| Compound | Symmetry | Case | Method | Remark | Result |
|---|---|---|---|---|---|
| tetragonal Au3GeBi2 | #139 | - | HSE12s | - | minimum optical phonon frequency ω_min at the Γ point (imaginary modes negative) -49.95 cm^-1 |
| VCrB2 | Amm2 | at 5 GPa | HSE12s | - | minimum optical phonon frequency ω_min at the Γ point (imaginary modes negative) 294.5 cm^-1 |
| CsKAg2O4 | C2 | -2% biaxial strain in the (001) plane | r²SCAN+D3(BJ) | - | minimum optical phonon frequency ω_min at the Γ point (imaginary modes negative) 56.35 cm^-1; orientationally averaged electronic relative permittivity εr,∞ 3.856; directionally averaged long-wavelength refractive index 1.964 |
| hexagonal Cr3N | #182 | - | HSE12s | - | minimum optical phonon frequency ω_min at the Γ point (imaginary modes negative) -317.9 cm^-1 |
| monoclinic NiTi | - | +3.6% shear, axes [100] and [010] | GGA-PBEsol | doubtful: it relaxed to a cell whose proportions differ from the given one's by over 8% | minimum optical phonon frequency ω_min at the Γ point (imaginary modes negative) 155.0 cm^-1 |
| monoclinic Ti2NbC2 | #15 | - | PET-OMat-S (machine-learned potential) | - | minimum optical phonon frequency ω_min at the Γ point (imaginary modes negative) 176.6 cm^-1 |
| monoclinic GaBr2 | #12 | - | rVV10 | doubtful: it relaxed to a cell whose proportions differ from the given one's by over 8% | minimum optical phonon frequency ω_min at the Γ point (imaginary modes negative) 30.57 cm^-1 |
| Ti2CoSi | F-43m | - | GGA-PBEsol | - | minimum optical phonon frequency ω_min at the Γ point (imaginary modes negative) 210.0 cm^-1 |
| orthorhombic InGa4As4Bi | #44 | - | GGA-PBEsol | - | minimum optical phonon frequency ω_min at the Γ point (imaginary modes negative) 31.81 cm^-1; average lattice thermal conductivity at 300 K 8.104 W/mK; mean κ_lat of the monoisotopic crystal at T = 300 K 8.160 W/mK |
| rhombohedral VFe4AlGe2 | #166 | lattice fixed to that of VFe4AlSi2 | r²SCAN | - | minimum optical phonon frequency ω_min at the Γ point (imaginary modes negative) 187.9 cm^-1 |
| hexagonal Pd2Si3 | #194 | - | PET-OMat-S (machine-learned potential) | - | minimum optical phonon frequency ω_min at the Γ point (imaginary modes negative) 47.25 cm^-1 |
| cubic LaYGaIn | #216 | - | HSE12 | - | minimum optical phonon frequency ω_min at the Γ point (imaginary modes negative) 120.4 cm^-1 |